Calculated properties

r2SCAN meta-GGA run on Zr2TiPd9 (space group #123) finished: resistivity times mean free path along worst axis = 87.6 ×10⁻¹⁶ Ω m², spin polarisation of current = -2 %
r2SCAN+rVV10 run on SnGeOF2 (space group #12) finished: field gradient Vzz (O) = -8.61 ×10²¹ V/m², field gradient's asymmetry (O) = 0.27, quadrupole coupling size (O) = 5.33 MHz, highest NQR line (O) = 1.58 MHz, field gradient Vzz (F) = 10.2 ×10²¹ V/m², field gradient's asymmetry (F) = 0.17